DFT results

1. Ga₃Al₂Sb₅ (gallium aluminum antimonide) [R3m, No. 160]: PBEsol unit cell volume (hexagonal axes, 30 atoms) 866.5 Å³, volume per atom 28.88 Å³
2. NaZrNi intermetallic [Cmcm, No. 63]: r2SCAN volume of the conventional unit cell (12 atoms) 275.9 Å³
3. BaNaP₆ (barium sodium phosphide) [Cm, No. 8]: PBE unit cell volume 377.0 Å³, number of formula units Z 2
4. Rb₂HfF₄Br₂ [C2/m, No. 12]: PBEsol volume of the conventional unit cell 442.1 Å³, number of atoms in the cell 18, volume per atom 24.56 Å³
5. NaC₆ (sodium carbide) [P6/mmm, No. 191]: r2SCAN unit-cell volume (Z = 1) 72.66 Å³
6. SrLaScO₄ (strontium lanthanum scandium oxide) [I4mm, No. 107]: WC unit cell volume 201.3 Å³, number of atoms in the cell 14
7. PbV₆S₈ (lead vanadium sulfide) [P1, No. 1]: r2SCAN unit cell volume (15 atoms) 260.9 Å³
8. Sc2HfCO2 [P63/mmc]: LDA unit cell volume (12 atoms) 134.3 Å³, volume per atom 11.19 Å³
9. RbCdSbBr3Cl3 [P1]: PET-OMAD-S (machine-learned potential) cell volume V 310.6 Å³, number of formula units Z 1
10. In [R-3m, No. 166]: PBEsol volume of the conventional unit cell (hexagonal axes) 1156 Å³, number of atoms in the cell 36
11. TiSnAs2Se2 [Imm2]: PBE cell volume (Z = 2) 267.5 Å³
12. Ta₂NbZn intermetallic [P2₁/m, No. 11]: r2SCAN unit cell volume (8 atoms) 136.8 Å³
13. HoBi₇Zn₁₆V₈O₄₈ [P1, No. 1]: r2SCAN cell volume (Z = 1) 1030 Å³, volume per atom 12.88 Å³
14. SrLa₂SnO₆ (strontium lanthanum tin oxide) [R3, No. 146]: SCAN+rVV10 volume of the unit cell (hexagonal axes) 465.8 Å³, number of formula units Z 3, volume per atom 15.53 Å³
15. SrAl₂HfO₆ (strontium aluminum hafnium oxide) [P4/mmm, No. 123]: PBE cell volume 102.4 Å³, number of formula units Z 1
16. simple cubic Bi: WC unit cell volume (1 atom) 33.44 Å³
17. Mo₆NiGa intermetallic [Pm-3, No. 200]: SevenNet-0 (machine-learned potential) unit cell volume 121.6 Å³, number of atoms in the cell 8, volume per atom 15.20 Å³
18. Ca₂HgZnSe₄ (calcium mercury zinc selenide) [I-42m, No. 121]: r²SCAN+rVV10 volume of the conventional unit cell 478.6 Å³, number of atoms in the cell 16, volume per atom 29.91 Å³
19. Zn₆InGa₁₂ intermetallic [R-3m, No. 166]: r2SCAN cell volume (hexagonal axes, Z = 3) 1024 Å³, volume per atom 17.96 Å³
20. Sc₆AgTe₂ (scandium silver telluride) [Pnma, No. 62]: r2SCAN volume of the conventional unit cell 848.5 Å³, number of formula units Z 4, volume per atom 23.57 Å³
21. Bi₂Sb₂S₃Te₃ [Cm, No. 8]: LDA cell volume V 557.4 Å³, number of formula units Z 2
22. Cu₃Ge (copper germanide) [P6₃/mmc, No. 194]: PBEsol unit cell volume 97.82 Å³, number of formula units Z 2
23. Pt₃CoSi₄ (platinum cobalt silicide) [Cm, No. 8]: PBEsol volume of the unit cell 447.2 Å³, number of formula units Z 4
24. auricupride (Cu₃Au): r2SCAN unit cell volume (Z = 1) 52.08 Å³
25. Mg₇Zn₁₆SnS₂₄ (magnesium zinc tin sulfide) [Pm, No. 6]: r²SCANh volume of the conventional unit cell 1001 Å³, number of formula units Z 1
26. Zn₄SiO₆ [P3, No. 143]: HSE06 volume of the conventional unit cell 140.4 Å³, number of atoms in the cell 11
27. hexagonal WC: HSE12s unit cell volume (Z = 1) 20.44 Å³
28. MgGa2Sb2 [R-3m]: WC unit cell volume (hexagonal axes) 395.8 Å³, number of formula units Z 3
29. Ga₂SiSe [I-42d, No. 122]: r2SCAN volume of the unit cell (Z = 4) 370.1 Å³
30. TaSi5Ge6 [Pmm2]: GFN1-xTB (tight binding) conventional cell volume (12 atoms) 275.6 Å³, volume per atom 22.97 Å³
31. Mn₂CrAl intermetallic [P4/mmm, No. 123]: r2SCAN unit cell volume 57.28 Å³, number of formula units Z 1
32. MnOsO₄ (manganese osmium oxide) [P2/c, No. 13]: r²SCAN+U volume of the conventional unit cell 132.4 Å³, number of atoms in the cell 12